| Crystal | Space group | Case | Theory | Remark | Result | measured |
|---|---|---|---|---|---|---|
| Ga2Al4P3As3 | Pmm2 | neutral V_Al center (site 2 of 4), 24-atom supercell | HSE06 | - | calculated maximum gap around the Fermi energy 1.517 eV; calculated E_LUMO − E_HOMO 0.000 eV | - |
| β-gallium monosulfide | - | - | BEEF-vdW | - | calculated maximum gap around the Fermi energy 1.819 eV; calculated E_LUMO − E_HOMO 1.819 eV | band gap 2.5 eV |
| CdZn5S5Se | R3 | neutral Zn_Cd center, 48-atom supercell | DD-r2SCANH | - | calculated maximum gap around the Fermi energy 3.511 eV; calculated E_LUMO − E_HOMO 3.511 eV | - |
| Pb2Cd2SnS5 | R-3m | N substituting for S (next to 3 Cd and 3 Pb), 1 in 20 | vdW-DF2 | doubtful: the cells may differ in a second way, such as a distortion that only some of them made, so their differences needn't come from the stated change | calculated maximum gap around the Fermi energy 0.655 eV | - |
| As2Te3 | P-1 | Br substituting for Te (6-fold site), 1 in 21 | HSE06+D3(BJ) | - | calculated maximum gap around the Fermi energy 0.269 eV; calculated E_LUMO − E_HOMO 0.000 eV | undoped As2Te3 (amorphous): optical gap 0.83 eV (298 K, from (αħω)^1/2 extrapolation) |
| Sc4GaAl2N7 | Cm | - | HSE06 | - | calculated maximum gap around the Fermi energy 1.867 eV; calculated E_LUMO − E_HOMO 1.867 eV | - |
| CaTlTeI | R3m | neutral I_i center, 28-atom supercell | DD-RSH-CAM | - | calculated maximum gap around the Fermi energy 1.832 eV | - |
| Li2SnGeS4 | Cm | Sb_Ge center, 1 of 4 replaced | CAM-B3LYP | doubtful | calculated maximum gap around the Fermi energy 3.476 eV | - |
| Cs2Li4AsSb | Pmm2 | - | RS-DDH | - | calculated maximum gap around the Fermi energy 1.600 eV; calculated E_LUMO − E_HOMO 1.600 eV | - |
| MgCdZn4S6 | R3 | - | GW (G0W0 from r2SCAN) | - | calculated maximum gap around the Fermi energy 3.508 eV; calculated E_LUMO − E_HOMO 3.508 eV | - |
| PbCo2F6 | P-31m | neutral Pb interstitial, 27-atom cell | B1WC | doubtful: the result may owe much to the strain of another method's geometry | calculated maximum gap around the Fermi energy 1.833 eV; calculated E_LUMO − E_HOMO 0.991 eV | - |
| Ba2CaPd3O6 | Fmmm | Sr_Ba center (8-fold site), with 25% strontium | RS-DDH | - | calculated maximum gap around the Fermi energy 3.344 eV; calculated E_LUMO − E_HOMO 3.344 eV | - |